DFT results

BiTi2Sc2Sb (space group I4mm)
functional: r2SCAN
mean Bader basin volume (Sc): 13.2 Å³
mean Bader basin volume (Ti): 16.0 Å³
mean Bader basin volume (Bi): 37.2 Å³
mean Bader basin volume (Sb): 36.1 Å³

AlGaBaTe4 (space group P4/nbm)
functional: PBEsol
remark: doubtful
static dielectric constant: 11.9

CdMgGe2As4 (space group I-4), (110) surface plane, As termination above CdGe, from the bulk band edges
functional: HSE06
surface electron affinity: 4.26 eV

strontium tungstate (space group P4/nbm), missing O atom (V_{O})
functional: HSE06
transition level above valence band (+2/+1): 2.92 eV
transition level below conduction band (+2/+1): 2.42 eV
transition level above valence band (+1/0): 3.55 eV
transition level below conduction band (+1/0): 1.78 eV
transition level above valence band (0/-1): 5.29 eV
transition level below conduction band (0/-1): 0.05 eV

BaCuSi (space group P-6m2)
functional: HSE06
density of states within about 0.2 eV of the Fermi level: 0.387 states/eV per atom
mean Fermi velocity: 6.561 10⁵ m/s

WSe2(0001) [P63/mmc]/Bi2Se3(0001) [R-3m] junction
functional: r2SCAN+rVV10
work of separation: 0.28 J/m²
shortest distance across: 3.48 Å

tungsten difluoride dioxide (space group Cmcm)
functional: GW (G0W0 from r2SCAN)
computed band gap: 5.04 eV

Ru2MoNb3 (space group Cmmm)
functional: r2SCAN
mean Bader charge (Nb): 0.99 e
mean Bader charge (Mo): -0.52 e
mean Bader charge (Ru): -1.22 e

magnesium hexafluoroarsenate (space group P-1)
functional: r2SCAN+rVV10
vibrational free energy (50 K): 67 meV/atom
vibrational free energy (100 K): 65 meV/atom
vibrational free energy (200 K): 54 meV/atom
vibrational free energy (298 K): 37 meV/atom
vibrational free energy (600 K): -53 meV/atom
vibrational free energy (1000 K): -227 meV/atom

Nb3CrC3 (space group R3m), +1.5% biaxial strain in the (0001) plane, other dimensions held
functional: r2SCAN
mean distance to the nearest neighbour: 2.158 Å
shortest distance from Nb to its first shell of neighbours: 2.187 Å
longest distance from Nb to its first shell of neighbours: 2.278 Å

Pd(001)/ReB2(10−10)
functional: r2SCAN+rVV10
spacing: 1.88 Å

Al4CuLa3 (space group Pmmn)
functional: r2SCAN
electrons per atom (filled shells, Al 3p): 2.2
band centre from the Fermi level (filled shells, Al 3p): -2.14 eV

Zn11PtMg (space group C2/m)
functional: r2SCAN
mean Bader charge (Mg): 1.62 e
mean Bader charge (Pt): -1.36 e
mean Bader charge (Zn): -0.02 e

ZrNiMgO4 (space group P21/c)
functional: r2SCAN+U
density: 5.18 g/cm³
energy above competing phases: 51 meV/atom

Bi2La5Sb2 (space group Cmce)
functional: r2SCAN+rVV10
resistivity times mean free path along worst axis: 46.3 ×10⁻¹⁶ Ω m²
spin polarisation of current: 12 %

InTlRbCsO4 (space group P2/m)
functional: r2SCAN+D4
volume: 16.8 Å³/atom

AlHfPt2 (space group P63/mmc)
functional: r2SCAN
shear modulus: 80.2 GPa
Young's modulus: 212 GPa
Poisson ratio: 0.32
density: 14.6 g/cm³
hydrostatic bulk modulus: 200 GPa
universal anisotropy index: 0.11

Nb4C2BiAs (space group P-6m2)
functional: r2SCAN
electrons per atom (filled shells, Nb 4d): 4.1
band centre from the Fermi level (filled shells, Nb 4d): -3.45 eV
electrons per atom (filled shells, C 2p): 3.2
band centre from the Fermi level (filled shells, C 2p): -4.62 eV
electrons per atom (filled shells, Bi 6s): 1.7
band centre from the Fermi level (filled shells, Bi 6s): -11.85 eV

Cd2GeBr6 (space group P-31m)
functional: r2SCAN+rVV10 shifted to the HSE06 gap
onset of direct absorption at 1 per μm: 3.97 eV
computed onset above band gap: 0.68 eV
onset of direct absorption at 10 per μm: 4.12 eV
direct absorption at 589 nm: 0.00 per μm
efficiency of an ideal solar cell 0.5 μm thick by direct absorption: 0.1 %

Sc4Ba3O9 (space group R-3m), Sc-site Mg (Mg_{Sc}), Wyck. 6c, x/a = 0, y/b = 0, z/c = 0.28
functional: r2SCAN with HSE06 band edges
transition level above valence band (0/-1): 0.77 eV
transition level below conduction band (0/-1): 4.18 eV

AuLa3C (space group P21/m)
functional: r2SCAN
volume: 27.6 Å³/atom

SnRu6VTi2Ge2 (space group I4/mmm), double counting: fixed, bands: r2scan, kelvin: 600
functional: r2SCAN+DMFT at 600 K with a fixed double counting
magnetic ions' share of the states at the poorer edge of the gap by DMFT, taken as 0 if there is no gap or a wide band sets it: 0.00 %

Mn2LiK3Br9 (space group P-3m1)
functional: r2SCAN+U+rVV10
states at the Fermi level: 0.12 per eV per atom

Ti5O2 (space group C2/c)
functional: the RPA on formation and cohesion (on r2SCAN's orbitals)
remark: from hcp Ti
formation energy by the RPA: -1.65 eV per atom

SnAuNb2 (space group P4/mmm)
functional: r2SCAN
formation energy: -0.18 eV/atom

tin monoxide (space group Pmn21), -2% equibiaxial strain in (001)
functional: DD-r2SCANH
computed smallest direct gap: 2.937 eV
experimental value: unstrained SnO (P4/nmm): smallest direct gap = 2.27 eV

SnZr2S6 (space group P-3m1), -3.6% equibiaxial strain in (0001), other strain components zero
functional: r2SCAN
computed band gap: 0.90 eV

Rb2PBr5 (space group I4mm), (100) surface, 11.6 Å film
functional: HSE06
computed smallest direct gap: 3.125 eV

Au15AgMg4 (space group P4/mmm)
functional: r2SCAN
states at the Fermi level per eV per atom of its element (Ag 4d): 0.030
states at the Fermi level per eV per atom of its element (Au 5d): 0.083

germanium monosulfide (space group P21/m)
functional: r2SCAN with spin–orbit coupling
remark: The undoped crystal's own electrons and holes change the coefficient by 10 μV/K or more up to 10¹⁹ per cm³ at 600 K and up to 10¹⁹ at 900 K, and the second set's often at heavier doping and lower temperature too. Those values hang on the gap, and on giving electrons and holes the same relaxation time. r2SCAN usually makes a gap too narrow. HSE06 gives these bands a gap of 0.47 eV
undoped conductivity over relaxation time (best conducting, 300 K): 0.019 ×10¹⁸ per Ω m s
undoped conductivity over relaxation time (best conducting, 600 K): 0.50 ×10¹⁸ per Ω m s
undoped conductivity over relaxation time (best conducting, 900 K): 2.0 ×10¹⁸ per Ω m s
undoped conductivity over relaxation time (second, 300 K): 0.019 ×10¹⁸ per Ω m s
undoped conductivity over relaxation time (second, 600 K): 0.46 ×10¹⁸ per Ω m s
undoped conductivity over relaxation time (second, 900 K): 1.7 ×10¹⁸ per Ω m s

MoNa4O2N2 (space group P-1)
functional: r2SCAN
energy above hull: 0.0 meV/atom
cohesive energy: 4.05 eV/atom
density: 3.08 g/cm³

GaSrLiN2 (space group C2/m)
functional: HSE06
computed least direct gap: 3.17 eV
computed band gap with spin-orbit coupling: 3.17 eV